Calculated properties

antifluorite potassium hexabromorhenate (No. 225) by r2SCAN+rVV10 → closest Re–Br contact distance 2.51 angstrom, closest K–Br contact distance 3.64 angstrom
Y<sub>4</sub>PuSe<sub>5</sub> (No. 71) by DFT (r2SCAN) → closest Y–Se contact distance 2.86 angstrom, closest Pu–Se contact distance 2.90 angstrom
CsHgTe (Immm) by r2SCAN+rVV10 → nearest-neighbour Hg–Hg distance 2.73 angstrom, closest Hg–Te contact distance 2.85 angstrom, closest Cs–Hg contact distance 3.85 angstrom
Rb2CaCl3F (Immm) by r2SCAN+rVV10 → closest Ca–F contact distance 2.18 angstrom, closest Ca–Cl contact distance 2.67 angstrom, closest Rb–Cl contact distance 3.23 angstrom
NaCl-type neptunium monoselenide by r2SCAN+rVV10 → closest Np–Se contact distance 2.94 angstrom
C<sub>15</sub>H<sub>14</sub>Br<sub>2</sub>N<sub>2</sub>O<sub>3</sub> (No. 2) by r2SCAN+rVV10 → closest H–O contact distance 0.97 angstrom, closest H–N contact distance 1.03 angstrom, closest C–H contact distance 1.08 angstrom, closest C–O contact distance 1.23 angstrom, closest C–N contact distance 1.29 angstrom, nearest-neighbour C–C distance 1.38 angstrom
V<sub>6</sub>FeNi (No. 200) by DFT (r2SCAN) → nearest-neighbour V–V distance 2.30 angstrom, closest V–Fe contact distance 2.59 angstrom, closest V–Ni contact distance 2.59 angstrom
Rb<sub>2</sub>LiCaF<sub>6</sub> (No. 123) by DFT (r2SCAN) → closest Li–F contact distance 1.87 angstrom, closest Ca–F contact distance 2.19 angstrom, closest Rb–F contact distance 2.91 angstrom
ordered Sc<sub>2</sub>Hf<sub>0.5</sub>Zr<sub>0.5</sub> (No. 15) by DFT (r2SCAN) → closest Sc–Hf contact distance 3.04 angstrom, closest Sc–Zr contact distance 3.05 angstrom, nearest-neighbour Sc–Sc distance 3.18 angstrom
Sr<sub>2</sub>Ag<sub>5</sub>Ga<sub>5</sub> (No. 47) by DFT (r2SCAN) → closest Ag–Ga contact distance 2.72 angstrom, closest Sr–Ag contact distance 3.16 angstrom
CsNa<sub>2</sub>CuCl<sub>4</sub> (No. 63) by r2SCAN+rVV10 → closest Cu–Cl contact distance 2.29 angstrom, closest Na–Cl contact distance 2.77 angstrom, closest Cs–Cl contact distance 3.38 angstrom
DyMnSn<sub>2</sub> (No. 55) by DFT (r2SCAN) → closest Mn–Sn contact distance 2.75 angstrom, nearest-neighbour Sn–Sn distance 2.85 angstrom, closest Dy–Sn contact distance 3.02 angstrom